DFT results

RuRh₃ (Pmmm, No. 47) by DFT-LDA → unit-cell volume (4 atoms) 53.11 Å³
CsCl-type cesium auride by PBE+SOC → volume of the conventional unit cell 83.10 Å³, number of atoms in the cell 2, volume per atom 41.55 Å³
Cs₃RbCu₂AsP (Pm, No. 6) by r²SCAN → unit-cell volume 265.0 Å³, number of atoms in the cell 8
delafossite YCuO2 (R-3m) by GGA-PBE → unit cell volume (hexagonal axes, Z = 3) 189.3 Å³
half-Heusler TiPdSn (F4̄3m, No. 216) by r2SCAN+rVV10 → unit-cell volume 232.6 Å³, number of atoms in the cell 12
ScAlCO (R3̄m, No. 166) by GGA-PBEsol → unit cell volume (hexagonal axes) 275.4 Å³, number of atoms in the cell 24
CdZn5O6 (Pmm2) by GGA-PBE → cell volume V (12 atoms) 156.8 Å³
SrAg₂SnS₄ (I222, No. 23) by GGA-PBEsol → cell volume V (Z = 2) 368.9 Å³, volume per atom 23.06 Å³
Hg₂GeTe₄ (I4̄, No. 82) by r²SCAN → conventional cell volume 470.2 Å³, number of atoms in the cell 14
MnFe₃ (P6̄m2, No. 187) by MEAM (force field) → volume of the conventional unit cell 47.60 Å³, number of atoms in the cell 4, volume per atom 11.90 Å³
GeC₇ (P4̄3m, No. 215) by LAK → unit cell volume 58.68 Å³, number of atoms in the cell 8
CsRb₂ReO₄ (I4̄2m, No. 121) by SevenNet-0 (machine-learned potential) → conventional cell volume 363.6 Å³, number of atoms in the cell 16
Cs₂NaLiGe₂F₁₂ (C2, No. 5) by GGA-PBEsol → cell volume 639.5 Å³, number of formula units Z 2, volume per atom 17.76 Å³
ZrVMo (Imma, No. 74) by r²SCAN → unit cell volume (12 atoms) 208.4 Å³, volume per atom 17.37 Å³
Ti₂RuAg₂ (I4/mmm, No. 139) by r²SCAN → conventional cell volume (10 atoms) 162.3 Å³
MgCdSSe (Pmm2, No. 25) by DFT-LDA → volume of the unit cell 100.0 Å³, number of atoms in the cell 4
Sc₃BrCl₇ (Cm, No. 8) by r2SCAN+rVV10 → volume of the conventional unit cell 555.5 Å³, number of atoms in the cell 22
La₃Pd₈In (R3m, No. 160) by r²SCAN → cell volume (hexagonal axes, 36 atoms) 704.9 Å³
GdRhSi (P6̄m2, No. 187) by GGA-PBE → unit cell volume (3 atoms) 59.52 Å³
LaYAl₂O₆ (Imm2, No. 44) by MACE-MPA-0 (machine-learned potential) → cell volume (Z = 2) 216.9 Å³, volume per atom 10.84 Å³
CsRbGe₂Cl₆ (P4/mmm, No. 123) by GGA-PBEsol → cell volume V (10 atoms) 282.0 Å³, volume per atom 28.20 Å³
Pd₃O₄ (Cmmm, No. 65) by HSE → unit cell volume (14 atoms) 172.8 Å³
ScCo₂NbO₆ (R3, No. 146) by PBE+U → cell volume V (hexagonal axes) 342.3 Å³, number of atoms in the cell 30, volume per atom 11.41 Å³
La8Rh7 (P-3m1) by r²SCAN → unit cell volume 396.4 Å³, number of formula units Z 1
CaBiAsO₆ (P312, No. 149) by r²SCAN → cell volume V 117.9 Å³, number of atoms in the cell 9
PbZnS2 (P3m1) by GGA-PBEsol → volume of the unit cell (Z = 1) 101.6 Å³
Co₄Ir₃ (Immm, No. 71) by r²SCAN → unit cell volume 175.4 Å³, number of formula units Z 2
Cs₂NaBiCl₆ (cesium sodium bismuth chloride) (Fm3̄m, No. 225) by vdW-DF2 → conventional cell volume (40 atoms) 1350 Å³, volume per atom 33.75 Å³
Y2IrSi2 (P4/mbm) by SevenNet-0 (machine-learned potential) → cell volume V (Z = 2) 193.3 Å³, volume per atom 19.33 Å³
inverse perovskite Sc₃AlC by GGA-PBEsol → cell volume 89.38 Å³, number of formula units Z 1
Gd₂Pt (Pnma, No. 62) by r²SCAN → unit cell volume (Z = 4) 308.6 Å³, volume per atom 25.72 Å³
Li₃Cl₂I (I4/mmm, No. 139) by GGA-PBEsol → unit cell volume (12 atoms) 239.3 Å³